Computed values

HSE06 hybrid DFT run on Al2 As3 In1 (I-4m2) finished: calculated lowest direct band-gap energy E_dir = 1.879 eV
HSE06 hybrid DFT run on GaAlB3N5 (R3m), -0.75% biaxial strain in the (0001) plane finished: atomic volume = 7.7 A^3/atom
rev-vdW-DF2 run on O3 Se5 W4 (Cm) finished: ΔEf = -1.03 eV/atom
rMGGAC run on As1 Na1 Sr1 (F-43m) (remark: doubtful) finished: harmonic average of the effective mass of holes over crystal directions = 3.908 mₑ
PET-OMAD-S (machine-learned potential) run on Zn3Al2 (I4/mmm) finished: lowest ω_opt(Γ) (< 0 if imaginary) = 47.32 cm⁻¹
r2SCAN meta-GGA run on La2ScInO6 (P21/c) finished: second-order elastic constant C46 = -0.1 GPa
r2SCAN+U run on NiNb2O6 (P1) finished: Curie point temperature = 17 K, TMF = 34 K, Weiss constant θ = -27 K, spin-wave bandwidth = 11 meV
r2SCAN meta-GGA run on ZrCu3Al2 (P6/mmm) finished: product of resistivity and electron mean free path along the least favourable axis = 14.9 ×10⁻¹⁶ Ω m², transport spin polarization Pt = -8 %
rev-vdW-DF2 run on Bi1 Ge1 Li1 Te3 (P3m1) (remark: without LO-TO splitting) finished: top zone-centre optical mode = 214 cm⁻¹
r2SCAN with HSE06 band edges run on F6 Rb2 Th1 (P-62m), Ba(Rb) (remark: further charges may be stable) finished: ZPL for capture of a valence-band hole (initial charge state 0) = 7.02 eV, reorganization energy for hole capture by the q = 0 defect = 1.48 eV, mean phonon energy of the q → q + 1 hole-capture transition with q = 0 = 47 meV, lower-bound Huang-Rhys factor for capture of a hole by the defect with charge 0 = 31.6, classical hole capture barrier from the configuration coordinate diagram (initial charge 0) = 5.15 eV, luminescence band maximum for radiative capture of a hole by the defect with charge 0 = 5.53 eV
r2SCAN+rVV10 run on Y2Ag2Te3Se (Cm) finished: formation energy relative to the convex hull = 26 meV/atom, cohesive energy (E_coh) = 4.32 eV/atom, density ρ = 6.35 g/cc, formation energy per atom including spin-orbit coupling = -1.156 eV/atom
r2SCAN meta-GGA run on Ba3 In1 Zn1 (P2₁/c) finished: barium 5p occupation number per atom = 6.0, band center ε_5p − EF of occupied Ba states = -14.47 eV, zinc 3d occupation number per atom = 10, band center ε_3d − EF of occupied Zn states = -7.28 eV, indium 5s occupation number per atom = 1.6, band center ε_5s − EF of occupied In states = -5.04 eV
GAM run on Nb2 Rh1 Ta3 (P4/mmm), under biaxial strain of +1.5% in the (001) plane, other dimensions fixed finished: DOS near EF (about ±0.2 eV) = 0.901 states/eV per atom
r2SCAN meta-GGA run on Al2 Au1 Cu2 (C2/m) finished: width of the hyperbolic region = 0.00 eV, mean ε2 over 800–2500 nm (interband only, no Drude term) = 42
r2SCAN meta-GGA run on S7 Se1 Ti2 Zr2 (Cm), 4 GPa finished: atomic volume = 20.6 A^3/atom
HSE06 hybrid DFT run on NiSn (P63/mmc) finished: DOS near EF (about ±0.2 eV) = 0.387 states/eV per atom, average electron speed at the Fermi level = 9.611 10⁵ m/s